formula; symmetry; case; functional; remark; result
YO2; C2/m; -; LAK; -; calculated smallest direct gap 4.816 eV
half-Heusler HfPdSn; F-43m; P = 1.5 GPa; GGA-PBEsol; -; calculated smallest direct gap 1.306 eV
In2SSe2; Cm; -; LAK; -; calculated smallest direct gap 1.048 eV
indium phosphide; -; (100) slab, about 14 Å thick, with antimony in place of the outermost phosphorus; HISS; -; calculated smallest direct gap 1.042 eV
CdSnZn2Te4; I-4; -; HSE; -; calculated smallest direct gap 1.850 eV
(10-10)-oriented Zn3SeTe2 surface; P63mc; 3.6 Å thick layer; HSE12; -; calculated smallest direct gap 3.137 eV
RuFeP4; P2/m; +2% biaxial strain in the (001) plane; HSE; -; "calculated smallest direct gap 1.546 eV; hole mass (harmonic mean over directions) 0.350 m_e; energy relative to the unstrained cell 15.99 meV/atom; mean in-plane stress, positive in tension 9.474 GPa"
(100)-oriented VCoNi2Si5 surface; Imm2; 3.8 Å thick layer; r²SCAN+rVV10; doubtful: the gap is so narrow that the bands may be crossed or inverted; calculated smallest direct gap 0.075 eV